{"compound": "In2B3N5", "space_group": "I-4m2", "system": "at 4 GPa", "method": "r2SCAN", "change in volume [%]": -1.559}
{"compound": "Sb2S2Se", "space_group": "R-3m", "system": "at 1.5 gigapascals", "method": "r2SCAN+D3(BJ)", "change in volume [%]": -3.759}
{"compound": "Ga4AlBN6", "space_group": "R3", "system": "at 6 gigapascals", "method": "HSE06", "change in volume [%]": -2.558}
{"compound": "Ta2CoAl3", "space_group": "R-3m", "system": "at 7.5 gigapascals", "method": "r2SCAN", "change in volume [%]": -3.653}